Simulation summary

Compound; Symmetry; System; Method; Remark; Result
Zn6HgSe3Te4; R3m, #160; -; PBEsol; -; min. optical phonon freq. at Γ (imag. as negative) 17.03 cm-1
TiNbAlC (titanium niobium aluminum carbide); P-6m2, #187; -; PET-OMAD-S (machine-learned potential); -; min. optical phonon freq. at Γ (imag. as negative) 84.25 cm-1
Pb2MgSSe2; Imm2; -; r2SCAN; -; "min. optical phonon freq. at Γ (imag. as negative) -34.04 cm-1; mean clamped-ion dielectric constant 11.16; zero-frequency electronic refractive index (directional average) 3.341"
Lu2PbI2; R-3m; -1.5% biaxial strain in the (0001) plane; r²SCAN+D3(BJ); -; min. optical phonon freq. at Γ (imag. as negative) 56.37 cm-1
InGaTe3 (indium gallium telluride); Cmc21, #36; +4.5% uniaxial strain along [100], other dimensions held; r²SCAN+D3(BJ); -; min. optical phonon freq. at Γ (imag. as negative) 21.63 cm-1
Ge5Pb3C6; Cm, #8; -; r2SCAN; -; min. optical phonon freq. at Γ (imag. as negative) 12.21 cm-1
B2NP; P-4m2, #115; +1% biaxial strain in the (001) plane; r2SCAN; -; "min. optical phonon freq. at Γ (imag. as negative) 423.5 cm-1; lattice thermal conductivity at 300 K, averaged over x, y and z 66.99 W m-1 K-1; lattice thermal conductivity perpendicular to the c axis at 300 K 67.32 W m-1 K-1; κ_L,c(300 K) 66.32 W m-1 K-1; Tr(κ_L)/3 at 300 K with zero isotopic mass variance 70.28 W m-1 K-1"
TiSiO4; Cmmm, #65; at 20 GPa; r2SCAN; -; min. optical phonon freq. at Γ (imag. as negative) 119.5 cm-1
InTi2C; R3m; on the lattice of MgTi2C; PET-OMat-S (machine-learned potential); -; min. optical phonon freq. at Γ (imag. as negative) 71.70 cm-1
intermetallic MgRuGa; Pmmm, #47; +2.4% biaxial strain in the (100) plane; SG4; -; min. optical phonon freq. at Γ (imag. as negative) 134.9 cm-1
SrZnSi; P63/mmc; -; PBEsol; -; min. optical phonon freq. at Γ (imag. as negative) 88.53 cm-1
VTe2 (vanadium telluride); P-3m1, #164; +2.4% shear strain between [1-100] and [0001]; r²SCAN+D3(BJ); doubtful: the cells may be in different spin or electronic states, so their differences needn't come from the stated change; min. optical phonon freq. at Γ (imag. as negative) 80.33 cm-1
InAl3P3Sb; P3m1, #156; on the lattice of InAl3P3As; MACE-MPA-0 (machine-learned potential); -; min. optical phonon freq. at Γ (imag. as negative) 44.02 cm-1
intermetallic InAgCu2Sn8; I4/mmm, #139; -; HSE06; -; min. optical phonon freq. at Γ (imag. as negative) 23.00 cm-1
Sc2AsSe; P63/mmc, #194; -; PBEsol; -; "min. optical phonon freq. at Γ (imag. as negative) 90.19 cm-1; phonon-limited basal-plane resistivity at 300 K 18.94 uOhm cm; phonon-limited electrical resistivity ρ_c at 300 K 65.79 uOhm cm; λ_ep 0.261; electron mean free path at 300 K 6.994 nm"
Ge2Se3S; Fmm2; -; PBEsol; -; min. optical phonon freq. at Γ (imag. as negative) -82.69 cm-1
intermetallic Hg2Cu3; C2/m, #12; -; PBEsol; -; min. optical phonon freq. at Γ (imag. as negative) 52.49 cm-1
MgAgZn2Se4 (magnesium silver zinc selenide); I-42m, #121; -; PET-OMAD-S (machine-learned potential); -; min. optical phonon freq. at Γ (imag. as negative) 54.89 cm-1
YPdHgGe2; I-4m2; on the lattice of YPdZnGe2; HSE06; -; min. optical phonon freq. at Γ (imag. as negative) 71.22 cm-1
Y2ZnGeO6; R3; -; r²SCAN+D3(BJ)-ATM; -; "min. optical phonon freq. at Γ (imag. as negative) 143.6 cm-1; mean clamped-ion dielectric constant 4.187; zero-frequency electronic refractive index (directional average) 2.046; double refraction (n_e − n_o) -0.064"
Zr2S3Te; P3m1, #156; -1% biaxial strain in the (0001) plane; r²SCAN+rVV10; -; min. optical phonon freq. at Γ (imag. as negative) 26.60 cm-1
intermetallic Nb3V2Cr; Cmmm, #65; +3.6% biaxial strain in the (001) plane; PET-MAD-S 1.6 (machine-learned potential); -; min. optical phonon freq. at Γ (imag. as negative) 118.5 cm-1
Pb5S2Se2Te; R3m, #160; -2% uniaxial strain along [0001]; PBEsol; -; min. optical phonon freq. at Γ (imag. as negative) 31.28 cm-1
Li2GeSSe2; Imm2, #44; -; PBEsol; -; min. optical phonon freq. at Γ (imag. as negative) 30.61 cm-1